{"compound": "LaAgOSe", "space_group": "P4/nmm", "system": "at T = 300 K", "method": "r2SCAN meta-GGA", "phonon frequency at 50% of cumulative κ_lat (grain size 100 nm) [cm-1]": 126, "phonon frequency at 90% of cumulative κ_lat (grain size 100 nm) [cm-1]": 379}
{"compound": "lithium indium fluoride (LiInF4)", "space_group": "Pbcn", "system": "at T = 300 K", "method": "r2SCAN meta-GGA", "phonon frequency at 50% of cumulative κ_lat (grain size 100 nm) [cm-1]": 70, "phonon frequency at 90% of cumulative κ_lat (grain size 100 nm) [cm-1]": 201}
{"compound": "SrGeTeO6", "space_group": "P312", "system": "at T = 600 K", "method": "r2SCAN meta-GGA", "phonon frequency at 50% of cumulative κ_lat (grain size 100 nm) [cm-1]": 88, "phonon frequency at 90% of cumulative κ_lat (grain size 100 nm) [cm-1]": 313}
{"compound": "Ag2CdSiSeS3", "space_group": "Cm", "system": "at T = 300 K", "method": "r2SCAN meta-GGA", "phonon frequency at 50% of cumulative κ_lat (grain size 100 nm) [cm-1]": 29, "phonon frequency at 90% of cumulative κ_lat (grain size 100 nm) [cm-1]": 157}
{"compound": "barium iron niobium oxide (Ba2FeNbO6)", "space_group": "P6_3/mmc", "system": "at T = 600 K", "method": "r2SCAN+U", "phonon frequency at 50% of cumulative κ_lat (grain size 100 nm) [cm-1]": 62, "phonon frequency at 90% of cumulative κ_lat (grain size 100 nm) [cm-1]": 255}
{"compound": "Ta3W(PO4)6", "space_group": "R3", "system": "at T = 300 K", "method": "r2SCAN+U", "phonon frequency at 50% of cumulative κ_lat (grain size 100 nm) [cm-1]": 46}
{"compound": "MnGeTeO6", "space_group": "P312", "system": "at T = 300 K", "method": "r2SCAN+U", "phonon frequency at 50% of cumulative κ_lat (grain size 100 nm) [cm-1]": 100, "phonon frequency at 90% of cumulative κ_lat (grain size 100 nm) [cm-1]": 302}
{"compound": "Sr5CaO6", "space_group": "C2/m", "system": "at 600 K", "method": "r2SCAN meta-GGA", "phonon frequency at 50% of cumulative κ_lat (grain size 100 nm) [cm-1]": 76, "phonon frequency at 90% of cumulative κ_lat (grain size 100 nm) [cm-1]": 167}
{"compound": "cesium barium vanadium sulfide (CsBaVS4)", "space_group": "Pnma", "system": "at T = 300 K", "method": "r2SCAN+rVV10", "phonon frequency at 50% of cumulative κ_lat (grain size 100 nm) [cm-1]": 31, "phonon frequency at 90% of cumulative κ_lat (grain size 100 nm) [cm-1]": 98}
{"compound": "cesium sodium hafnium oxide (CsNaHfO3)", "space_group": "Cmcm", "system": "at T = 300 K", "method": "r2SCAN meta-GGA", "phonon frequency at 50% of cumulative κ_lat (grain size 100 nm) [cm-1]": 55, "phonon frequency at 90% of cumulative κ_lat (grain size 100 nm) [cm-1]": 431}
{"compound": "manganese vanadium oxide (MnV2O5)", "space_group": "Cmcm", "system": "at T = 300 K", "method": "r2SCAN+U", "phonon frequency at 50% of cumulative κ_lat (grain size 100 nm) [cm-1]": 103, "phonon frequency at 90% of cumulative κ_lat (grain size 100 nm) [cm-1]": 280}
{"compound": "lithium rhodium sulfide (LiRhS2)", "space_group": "P-3m1", "system": "at T = 600 K", "method": "r2SCAN meta-GGA", "phonon frequency at 50% of cumulative κ_lat (grain size 100 nm) [cm-1]": 120, "phonon frequency at 90% of cumulative κ_lat (grain size 100 nm) [cm-1]": 185}